triclinic ICl2 (P1) by r2SCAN+rVV10 shifted to the HSE06 gap -> theoretical optical absorption onset relative to E_g 0.04 eV, direct absorption edge (α = 10 μm⁻¹) 2.94 eV, 589 nm absorption coefficient due to k-conserving transitions 0.00 per μm, ideal PCE at 0.5 μm absorber thickness (direct transitions only) 8.0 %
rhombohedral NaHfAsSe (R3m) by r2SCAN shifted to the HSE06 gap -> theoretical optical absorption onset relative to E_g 0.99 eV, direct absorption edge (α = 10 μm⁻¹) 2.06 eV, 589 nm absorption coefficient due to k-conserving transitions 12 per μm, ideal PCE at 0.5 μm absorber thickness (direct transitions only) 9.3 %
rhombohedral SrCa2US6 (R3) by r2SCAN+rVV10 shifted to the HSE06 gap -> theoretical optical absorption onset relative to E_g 0.07 eV, direct absorption edge (α = 10 μm⁻¹) 2.92 eV, 589 nm absorption coefficient due to k-conserving transitions 0.00 per μm, ideal PCE at 0.5 μm absorber thickness (direct transitions only) 9.2 %
RbAg2AsO4 (I-42m) by r2SCAN shifted to the HSE06 gap -> theoretical optical absorption onset relative to E_g 0.88 eV, direct absorption edge (α = 10 μm⁻¹) 4.70 eV, 589 nm absorption coefficient due to k-conserving transitions 0.00 per μm, ideal PCE at 0.5 μm absorber thickness (direct transitions only) 3.4 %
tetragonal Bi2ScO4F (P4/mmm) by r2SCAN shifted to the HSE06 gap -> theoretical optical absorption onset relative to E_g 0.15 eV, direct absorption edge (α = 10 μm⁻¹) 4.68 eV, 589 nm absorption coefficient due to k-conserving transitions 0.00 per μm, ideal PCE at 0.5 μm absorber thickness (direct transitions only) 7.1 %
trigonal Ba2CdZnO2Se2 (P3m1) by r2SCAN shifted to the HSE06 gap -> theoretical optical absorption onset relative to E_g 0.04 eV, direct absorption edge (α = 10 μm⁻¹) 3.24 eV, 589 nm absorption coefficient due to k-conserving transitions 0.00 per μm, ideal PCE at 0.5 μm absorber thickness (direct transitions only) 7.6 %
monoclinic CuZrS3 (P21/m) by r2SCAN shifted to the HSE06 gap -> theoretical optical absorption onset relative to E_g 0.27 eV, direct absorption edge (α = 10 μm⁻¹) 1.29 eV, 589 nm absorption coefficient due to k-conserving transitions 16 per μm, ideal PCE at 0.5 μm absorber thickness (direct transitions only) 22.1 %
BiGaTe (Cm) by r2SCAN shifted to the HSE06 gap + spin-orbit coupling -> theoretical optical absorption onset relative to E_g 0.02 eV, direct absorption edge (α = 10 μm⁻¹) 1.74 eV, 589 nm absorption coefficient due to k-conserving transitions 17 per μm, ideal PCE at 0.5 μm absorber thickness (direct transitions only) 28.0 %
rhombohedral AuIrS2 (R-3m) by r2SCAN shifted to the HSE06 gap -> theoretical optical absorption onset relative to E_g 0.42 eV, direct absorption edge (α = 10 μm⁻¹) 2.67 eV, 589 nm absorption coefficient due to k-conserving transitions 0.00 per μm, ideal PCE at 0.5 μm absorber thickness (direct transitions only) 9.9 %
monoclinic Na2CdSnSe2S2 (C2) by r2SCAN+rVV10 shifted to the HSE06 gap -> theoretical optical absorption onset relative to E_g 0.15 eV, direct absorption edge (α = 10 μm⁻¹) 3.12 eV, 589 nm absorption coefficient due to k-conserving transitions 0.00 per μm, ideal PCE at 0.5 μm absorber thickness (direct transitions only) 11.0 %
triclinic Ag9GaS6 (P1) by r2SCAN shifted to the HSE06 gap -> theoretical optical absorption onset relative to E_g 0.08 eV, direct absorption edge (α = 10 μm⁻¹) 2.38 eV, 589 nm absorption coefficient due to k-conserving transitions 7.7 per μm, ideal PCE at 0.5 μm absorber thickness (direct transitions only) 27.4 %
monoclinic NaSbS2 (C2/c) by r2SCAN shifted to the HSE06 gap -> theoretical optical absorption onset relative to E_g 0.31 eV, direct absorption edge (α = 10 μm⁻¹) 2.55 eV, 589 nm absorption coefficient due to k-conserving transitions 2.9 per μm, ideal PCE at 0.5 μm absorber thickness (direct transitions only) 21.6 %
Li2Nb(PO4)2 (Pnnm) by r2SCAN shifted to the HSE06 gap -> theoretical optical absorption onset relative to E_g 0.10 eV, direct absorption edge (α = 10 μm⁻¹) 3.50 eV, 589 nm absorption coefficient due to k-conserving transitions 0.00 per μm, ideal PCE at 0.5 μm absorber thickness (direct transitions only) 9.6 %
triclinic CsAg5Cl8 (P-1) by r2SCAN+rVV10 shifted to the HSE06 gap -> theoretical optical absorption onset relative to E_g 0.18 eV, direct absorption edge (α = 10 μm⁻¹) 0.51 eV, ideal PCE at 0.5 μm absorber thickness (direct transitions only) 5.8 %
tetragonal Cs2RbTaTe4 (I-42m) by r2SCAN+rVV10 shifted to the HSE06 gap -> theoretical optical absorption onset relative to E_g 0.02 eV, direct absorption edge (α = 10 μm⁻¹) 2.56 eV, 589 nm absorption coefficient due to k-conserving transitions 0.00 per μm, ideal PCE at 0.5 μm absorber thickness (direct transitions only) 19.6 %
monoclinic NaMn5Br12 (C2/m) by r2SCAN+U+rVV10 shifted to the HSE06 gap -> theoretical optical absorption onset relative to E_g 0.04 eV, direct absorption edge (α = 10 μm⁻¹) 0.59 eV, 589 nm absorption coefficient due to k-conserving transitions 5.3 per μm, ideal PCE at 0.5 μm absorber thickness (direct transitions only) 15.3 %
K2P3 (Fmmm) by r2SCAN+rVV10 shifted to the HSE06 gap -> theoretical optical absorption onset relative to E_g 0.41 eV, direct absorption edge (α = 10 μm⁻¹) 2.11 eV, 589 nm absorption coefficient due to k-conserving transitions 9.9 per μm, ideal PCE at 0.5 μm absorber thickness (direct transitions only) 20.9 %
rhombohedral YInTeS (R3m) by r2SCAN+rVV10 shifted to the HSE06 gap -> theoretical optical absorption onset relative to E_g 1.23 eV, direct absorption edge (α = 10 μm⁻¹) 2.63 eV, 589 nm absorption coefficient due to k-conserving transitions 0.00 per μm, ideal PCE at 0.5 μm absorber thickness (direct transitions only) 5.9 %
rhombohedral Rb3Tb3TeS8 (R-3m) by r2SCAN+rVV10 shifted to the HSE06 gap (remark: 4f levels left out) -> theoretical optical absorption onset relative to E_g 0.14 eV, direct absorption edge (α = 10 μm⁻¹) 2.69 eV, 589 nm absorption coefficient due to k-conserving transitions 0.00 per μm, ideal PCE at 0.5 μm absorber thickness (direct transitions only) 9.3 %
tetragonal Cs2IrCl2F4 (I4/mmm) by r2SCAN+rVV10 shifted to the HSE06 gap -> theoretical optical absorption onset relative to E_g 3.13 eV, direct absorption edge (α = 10 μm⁻¹) 5.78 eV, 589 nm absorption coefficient due to k-conserving transitions 0.30 per μm, ideal PCE at 0.5 μm absorber thickness (direct transitions only) 3.1 %
monoclinic Ag2TeO4 (C2/c) by r2SCAN shifted to the HSE06 gap -> theoretical optical absorption onset relative to E_g 0.34 eV, direct absorption edge (α = 10 μm⁻¹) 3.21 eV, 589 nm absorption coefficient due to k-conserving transitions 3.0 per μm, ideal PCE at 0.5 μm absorber thickness (direct transitions only) 25.2 %
monoclinic Na2CaPaS4 (P2/m) by r2SCAN shifted to the HSE06 gap -> theoretical optical absorption onset relative to E_g 0.27 eV, direct absorption edge (α = 10 μm⁻¹) 4.74 eV, 589 nm absorption coefficient due to k-conserving transitions 0.024 per μm, ideal PCE at 0.5 μm absorber thickness (direct transitions only) 12.9 %
orthorhombic antiperovskite Sr3SiO by r2SCAN+rVV10 shifted to the HSE06 gap -> theoretical optical absorption onset relative to E_g 0.05 eV, direct absorption edge (α = 10 μm⁻¹) 1.37 eV, 589 nm absorption coefficient due to k-conserving transitions 24 per μm, ideal PCE at 0.5 μm absorber thickness (direct transitions only) 22.8 %
orthorhombic RbTlPdBr4 (Pmmm) by r2SCAN+rVV10 shifted to the HSE06 gap -> theoretical optical absorption onset relative to E_g 1.09 eV, direct absorption edge (α = 10 μm⁻¹) 3.57 eV, 589 nm absorption coefficient due to k-conserving transitions 0.00 per μm, ideal PCE at 0.5 μm absorber thickness (direct transitions only) 3.4 %
monoclinic CaEu2(BO3)2 (C2/m) by r2SCAN shifted to the HSE06 gap -> theoretical optical absorption onset relative to E_g 0.15 eV, direct absorption edge (α = 10 μm⁻¹) 3.34 eV, 589 nm absorption coefficient due to k-conserving transitions 0.00 per μm, ideal PCE at 0.5 μm absorber thickness (direct transitions only) 15.8 %
monoclinic Cs3TbTm2Te6 (C2/m) by r2SCAN+rVV10 shifted to the HSE06 gap (remark: 4f levels left out) -> theoretical optical absorption onset relative to E_g 0.96 eV, direct absorption edge (α = 10 μm⁻¹) 2.94 eV, 589 nm absorption coefficient due to k-conserving transitions 0.00 per μm, ideal PCE at 0.5 μm absorber thickness (direct transitions only) 4.1 %
Li2SrCu2N2 (I41/amd) by r2SCAN shifted to the HSE06 gap -> theoretical optical absorption onset relative to E_g 0.20 eV, direct absorption edge (α = 10 μm⁻¹) 1.31 eV, 589 nm absorption coefficient due to k-conserving transitions 20 per μm, ideal PCE at 0.5 μm absorber thickness (direct transitions only) 25.1 %
tetragonal La2MnZnAs2O2 (P-4m2) by r2SCAN shifted to the HSE06 gap -> theoretical optical absorption onset relative to E_g 0.13 eV, direct absorption edge (α = 10 μm⁻¹) 2.45 eV, 589 nm absorption coefficient due to k-conserving transitions 1.4 per μm, ideal PCE at 0.5 μm absorber thickness (direct transitions only) 18.4 %
KSr2LaSe4 (P2/m) by r2SCAN+rVV10 shifted to the HSE06 gap -> theoretical optical absorption onset relative to E_g 0.96 eV, direct absorption edge (α = 10 μm⁻¹) 3.31 eV, 589 nm absorption coefficient due to k-conserving transitions 0.00 per μm, ideal PCE at 0.5 μm absorber thickness (direct transitions only) 4.1 %
NaMg4P3 (R-3m) by r2SCAN shifted to the HSE06 gap -> theoretical optical absorption onset relative to E_g 0.50 eV, direct absorption edge (α = 10 μm⁻¹) 3.38 eV, 589 nm absorption coefficient due to k-conserving transitions 0.00 per μm, ideal PCE at 0.5 μm absorber thickness (direct transitions only) 10.1 %
orthorhombic Ca2RuO4 (Pbca) by r2SCAN shifted to the HSE06 gap -> theoretical optical absorption onset relative to E_g 0.06 eV, direct absorption edge (α = 10 μm⁻¹) 2.15 eV, 589 nm absorption coefficient due to k-conserving transitions 3.9 per μm, ideal PCE at 0.5 μm absorber thickness (direct transitions only) 18.5 %
Na3LaSc2Se6 (C2/m) by r2SCAN+rVV10 shifted to the HSE06 gap -> theoretical optical absorption onset relative to E_g 0.69 eV, direct absorption edge (α = 10 μm⁻¹) 3.27 eV, 589 nm absorption coefficient due to k-conserving transitions 0.00 per μm, ideal PCE at 0.5 μm absorber thickness (direct transitions only) 2.9 %